Compound & Space group & Case & Method & Median mean free path of heat-carrying phonons [nm] & Thermal-conductivity-weighted median phonon group velocity [km s⁻¹] & Median lifetime of the phonons responsible for heat conduction [ps] \\
\hline
Ni3(PO4)2·8H2O & C2/m, monoclinic & at 300 K & r²SCAN+U+rVV10 & 22 & 3.1 & 6.2 \\